DFT results

Ca2CrVO6 [P21/c] was studied in r²SCAN+U, where its total magnetic moment per formula unit equals 0.00 μB.

Within r2SCAN, CsNF6 [R-3m] is found to have a total magnetic moment per formula unit of 0.00 μB.

La₂CePN₅ [P4/ncc, no. 130] was studied in r2SCAN, where its total magnetic moment per formula unit equals 0.00 μB.

HgRhF6 [R-3] was studied in HSE06 (remark: other calculations of this phase find no net moment), where its total magnetic moment per formula unit equals 1.00 μB.

CsRb2Au3Bi2 [R-3m] was studied in r2SCAN, where its total magnetic moment per formula unit equals 0.00 μB.

Within PBEsol+SOC, PuPt [Pm3̄m, no. 221] (remark: another spin order may be lower) is found to have a total magnetic moment per formula unit of 4.93 μB.

Ti₄MoCo₅ [P4/mmm, no. 123] was studied in MS-B86bl, where its total magnetic moment per formula unit equals 4.79 μB.

Within PBE, Hf₁₀NiBi₅ [I422, no. 97] is found to have a total magnetic moment per formula unit of 0.00 μB.

KSmTe₂ [R3̄m, no. 166] was studied in PBEsol+SOC (remark: other calculations of this phase find no net moment), where its total magnetic moment per formula unit equals 5.08 μB.

ScW₃C [P4/mmm, no. 123] was studied in r2SCAN, where its total magnetic moment per formula unit equals 0.00 μB.

Within r2SCAN, TiW2 [P-3m1] is found to have a total magnetic moment per formula unit of 0.00 μB.

Within r2SCAN, HfN₂ [Pa3̄, no. 205] is found to have a total magnetic moment per formula unit of 0.00 μB.

MnFe₃ [P4/mmm, no. 123] was studied in PBE (remark: other calculations of this phase find no net moment), where its total magnetic moment per formula unit equals 7.35 μB.

AgZn₂O(BO₃) [P2₁/c, no. 14] was studied in HSE06, where its total magnetic moment per formula unit equals 0.00 μB.

Sr₂HfGeO₆ [I4₁22, no. 98] was studied in r2SCAN, where its total magnetic moment per formula unit equals 0.00 μB.

RhPd₃ [I4/mmm, no. 139] was studied in r2SCAN, where its total magnetic moment per formula unit equals 2.6 μB.

Within r²SCAN+U, BaNiOsO6 [P312] is found to have a total magnetic moment per formula unit of 0.00 μB.

BaWF₈ [Pna2₁, no. 33] was studied in r2SCAN, where its total magnetic moment per formula unit equals 0.00 μB.

Zr₂NbSi₂ [C2/m, no. 12] was studied in r2SCAN, where its total magnetic moment per formula unit equals 0.00 μB.

Bi2Cu3PdO7 [P2/m] was studied in r2SCAN, where its total magnetic moment per formula unit equals 0.00 μB.

La₂FeAlO₆ [P4/mmm, no. 123] was studied in LAK (remark: another spin order may be lower), where its total magnetic moment per formula unit equals 4.71 μB.

Sr₂VTaO₆ [P4/mmm, no. 123] was studied in PBE (remark: another spin order may be lower), where its total magnetic moment per formula unit equals 1.98 μB.

Within PBEsol, PtNi₃ [C2/m, no. 12] is found to have a total magnetic moment per formula unit of 2.25 μB.

Ti3AlN [Pm-3m] was studied in r2SCAN, where its total magnetic moment per formula unit equals 0.00 μB.